Sr6PbZrB6O18 in R-3 was studied in r²SCAN+rVV10, where its net magnetisation per formula unit equals 0.00 μ_B.

Within r²SCAN+rVV10, VBi2Te5 in R-3m (remark: the magnetic order is undecided) is found to have a net magnetisation per formula unit of 1.61 μ_B.

GaLuBaSe4 in Pnma was studied in r²SCAN+rVV10, where its net magnetisation per formula unit equals 0.00 μ_B.

CaRbF3 in Pm-3m was studied in r2SCAN, where its net magnetisation per formula unit equals 0.00 μ_B.

Within BLYP, Heusler TiCo2Al in Fm-3m is found to have a net magnetisation per formula unit of 1.01 μ_B.

ZrAg2Rb2S4 in C222 was studied in r²SCAN+rVV10, where its net magnetisation per formula unit equals 0.00 μ_B.

pyrite-type NiF2 was studied in r²SCAN+U, where its net magnetisation per formula unit equals 0.00 μ_B.

Si2Bi2Se in R-3m was studied in r²SCAN+rVV10, where its net magnetisation per formula unit equals 0.00 μ_B.

AuNa2CsS2 in C2/c was studied in HSE06, where its net magnetisation per formula unit equals 0.00 μ_B.

Within r2SCAN, Ba2Cd17 in R-3m is found to have a net magnetisation per formula unit of 0.00 μ_B.

Within HSEsol, HgMgTe2 in R3m is found to have a net magnetisation per formula unit of 0.00 μ_B.

Within r2SCAN, CuMnFeTe3 in Cc is found to have a net magnetisation per formula unit of 0.00 μ_B.

Ga4Co5Y2 in Fmmm was studied in r2SCAN, where its net magnetisation per formula unit equals 4.83 μ_B.

Within r²SCAN+U+rVV10, Mn2AgRb3Br9 in P-3m1 is found to have a net magnetisation per formula unit of 9.0 μ_B.

Rh3Co2Fe3 in R-3m was studied in r2SCAN, where its net magnetisation per formula unit equals 16.53 μ_B.

Within r2SCAN, Ga2InMnTi4 in P4/mmm is found to have a net magnetisation per formula unit of 0.54 μ_B.

Within LDA (VWN), PtGdPO in P4/nmm (remark: another spin order may be lower) is found to have a net magnetisation per formula unit of 6.91 μ_B.

SnIr2U2 in P4/mbm was studied in LDA (remark: other calculations of this phase find no net moment), where its net magnetisation per formula unit equals 1.57 μ_B.

Within r2SCAN, CoCs2SiO4 in I-4 is found to have a net magnetisation per formula unit of 0.00 μ_B.

Within r²SCAN+rVV10, VSn8Pb23Te32 in Cm (remark: the magnetic order is undecided) is found to have a net magnetisation per formula unit of 3.00 μ_B.

Within PBE, VBaLiS4 in I222 is found to have a net magnetisation per formula unit of 0.00 μ_B.

PbAuCs3Ge3 in Pmm2 was studied in r²SCAN+rVV10, where its net magnetisation per formula unit equals 0.00 μ_B.

NiCo2Fe2 in I4mm was studied in revTPSS (remark: another spin order may be lower), where its net magnetisation per formula unit equals 9.38 μ_B.

Within r²SCAN+rVV10, InAuZr in F-43m is found to have a net magnetisation per formula unit of 0.00 μ_B.

FeAgCsF6 in P41 was studied in r²SCAN+rVV10, where its net magnetisation per formula unit equals 0.00 μ_B.

Within r2SCAN, Pt2Fe in C2/m is found to have a net magnetisation per formula unit of 3.89 μ_B.

Within r2SCAN, Mn2Ag6Na8O9 in P-3 is found to have a net magnetisation per formula unit of 0.00 μ_B.

Within r²SCAN+rVV10, ZrPd2BiS6 in P-3m1 (remark: the magnetic order is undecided) is found to have a net magnetisation per formula unit of 0.52 μ_B.

Ga16La8O35S in Cm was studied in r²SCANh, where its net magnetisation per formula unit equals 0.00 μ_B.

Ga4RuCo3 in Pmmm was studied in r2SCAN, where its net magnetisation per formula unit equals 0.00 μ_B.

Within rSCAN, ReCs2F6 in P-3m1 (remark: other calculations of this phase find no net moment) is found to have a net magnetisation per formula unit of 3.00 μ_B.

Ir2Mg6B in Pmm2 was studied in r2SCAN, where its net magnetisation per formula unit equals 0.00 μ_B.